{"compound": "FeP4", "space_group": "C2221", "system": "at 600 K", "method": "r2SCAN meta-GGA", "upper cut-off frequency enclosing 50% of the integrated spectral thermal conductivity κ(ω) [cm⁻¹]": 146, "upper cut-off frequency enclosing 90% of the integrated spectral thermal conductivity κ(ω) [cm⁻¹]": 255}